DFT results

- Cu2InGaS4 in I-4, (102) surface, ending in S over Cu2InGaS2, from the bulk band edges: HSE06 surface ionisation energy 6.0 eV
- hexagonal LiBaSb in P63/mmc, hexagonal, (0001) facet, terminated by half a layer of Ba over LiSb, from the bulk band edges: HSE06 (remark: The ionisation energy lies outside the usual range, so it may be wrong) surface ionisation energy 1.7 eV
- triclinic Cu5Sc5O13 in P1, triclinic, (1 0 0) facet, terminated by Cu over O, from the bulk band edges: HSE06 surface ionisation energy 5.7 eV
- SrCuSeF in P4/nmm, (102) surface, ending in CuF over SrSe, from the bulk band edges: HSE06 surface ionisation energy 4.3 eV
- tetragonal ordered CuGa0.5Al0.5S2 in I-4, tetragonal, (1 1 0) facet, terminated by CuGaS2 over CuAlS2, from the bulk band edges: r2SCAN surface ionisation energy 5.5 eV
- orthorhombic Ba2TaSbP2 in Pnma, orthorhombic, (0 0 1) facet: r2SCAN+rVV10 surface ionisation energy 2.3 eV
- tetragonal Li2BaGeS4 in I-42m, tetragonal, (1 0 0) facet: r2SCAN surface ionisation energy 6.3 eV
- orthorhombic CsGaP in Immm, orthorhombic, (1 0 0) facet, thickness t = 7.7 Å: r2SCAN surface ionisation energy 3.7 eV